Computed values

When monoclinic Br₆GaRb₂Y (space group #14) is calculated with r2SCAN+rVV10, the nearest neighbours (Y–Br) is 2.78 Å, the nearest neighbours (Ga–Br) is 3.02 Å and the nearest neighbours (Rb–Br) is 3.40 Å.

When YNi3Sn2 (space group P-62m) is calculated with r2SCAN meta-GGA, the states at Fermi level with spin-orbit coupling is 0.61 per eV per atom.

When orthorhombic ClNd₃O₈Si₂ (space group #62) (for T = 300 K) is calculated with r2SCAN meta-GGA, the frequency below which heat is carried in 100 nm grains (50%) is 68 cm-1 and the frequency below which heat is carried in 100 nm grains (90%) is 189 cm-1.

When rhombohedral C₂Ge₅Sn (space group #160) (biaxial ε∥ = -0.75%, (0001) plane) is calculated with DFT (PBEsol), the lowest optical phonon at the zone centre (negative if imaginary) is 48.30 cm⁻¹.

We ran r2SCAN shifted to the HSE06 gap on orthorhombic barium cuprate (BaCuO₂) (space group #63) and found that its refractive index at long wavelengths is 2.02, its electronic permittivity is 4.08, its refractive index at 589 nm is 2.09, its birefringence at long wavelengths is 0.168, its birefringence at 589 nm is 0.215 and its Abbe number is 16.

We ran HSE06 hybrid DFT on corundum iridium(III) oxide and found that its theoretical band gap is 2.62 eV.

We ran MACE-MPA-0 (machine-learned potential) on Ti2SiWC4 (space group P3m1) and found that its volume is 12.3 Å³/atom.

When cubic magnesium hexafluorostannate (MgSnF₆) (space group #225) (at 16 GPa) is calculated with DFT (PBEsol), the lowest optical phonon at the zone centre (negative if imaginary) is -149.4 cm⁻¹, the mean electronic relative permittivity is 1.993, the long-wavelength refractive index (mean over directions) is 1.412 and the birefringence (extraordinary less ordinary index) is 0.000.

We ran r2SCAN+rVV10 on amorphous Zr₀.₄₄Hf₀.₂₅Ti₀.₂₅Ta₀.₀₆O₂.₀₃ (remark: a learned potential made the glass) and found that its harmonic heat capacity (100 K) is 0.156 J/(g K), its harmonic heat capacity (150 K) is 0.243 J/(g K), its harmonic heat capacity (200 K) is 0.313 J/(g K), its harmonic heat capacity (250 K) is 0.365 J/(g K), its harmonic heat capacity (300 K) is 0.403 J/(g K) and its harmonic heat capacity (400 K) is 0.451 J/(g K).

We ran r2SCAN with HSE06 band edges on Mg on the Cu site (Mg_Cu) in monoclinic CuLaSTe (space group #14) and found that its transition level above valence band (+1/0) is 1.05 eV and its transition level below conduction band (+1/0) is 0.01 eV.

We ran r2SCAN+rVV10 on Rb2CdBr3Cl (space group Immm) and found that its mean electron mass is 0.46 m_e.

We ran r2SCAN+rVV10 shifted to the HSE06 gap on rhombohedral Br₆Hg₂KLi (space group #148) and found that its refractive index at long wavelengths is 1.92, its electronic permittivity is 3.67, its refractive index at 589 nm is 1.99, its birefringence at long wavelengths is 0.290, its birefringence at 589 nm is 0.351 and its Abbe number is 15.